## niobium-germanium/aluminum antimonide (110) stack
r²SCAN with HSE06 band edges results
remark: this method failed its lab check
barrier height Φ$_{Bn}$: 0.84 eV
barrier height Φ$_{Bp}$: 0.73 eV

## yttrium diboride/3C-SiC(100) stack
r²SCAN with HSE06 band edges results
remark: this method failed its lab check
barrier height Φ$_{Bn}$: 0.56 eV
barrier height Φ$_{Bp}$: 1.66 eV

## zinc(0001)–1L-WSe$_2$ interface
r²SCAN+rVV10 with HSE06 band edges results
remark: this method failed a lab check: a barrier's change between two contacts, against spectra
barrier height Φ$_{Bn}$: 0.767 eV
barrier height Φ$_{Bp}$: 0.982 eV

## Fm-3m Al(111) on R-3c GaF3(10-14), fit 2
r²SCAN+rVV10 with HSE06 band edges results
remark: this method failed a lab check: a barrier's change between two metals on one substrate
barrier height Φ$_{Bn}$: 1.84 eV
barrier height Φ$_{Bp}$: 5.92 eV

## amorphous Ti1O1.71N0.19 on 4H-SiC
r²SCAN with hybrid band edges results
remark: a learned potential made the glass; this method failed a lab check: barrier for electrons
CBO (insulator − the semiconductor): -0.637 eV

## MoIr$_3$/4H-SiC(000$\bar{1}$) stack
r²SCAN with HSE06 band edges results
remark: this method failed its lab check
barrier height Φ$_{Bn}$: 0.96 eV
barrier height Φ$_{Bp}$: 2.18 eV

## Pm(0001)/InGaO$_3$(0001) contact
r²SCAN+rVV10 with HSE06 band edges results
remark: this method failed a lab check: a barrier's change between two metals on one substrate; 4f levels left out
barrier height Φ$_{Bn}$: -0.47 eV
barrier height Φ$_{Bp}$: 3.77 eV

## 4H-SiC/amorphous Al$_{0.5}$B$_{0.5}$O$_{0.33}$N$_{0.78}$ interface
r²SCAN with hybrid band edges results
remark: a learned potential made the glass; this method failed a lab check: barrier for electrons
CBO (insulator − the semiconductor): 0.863 eV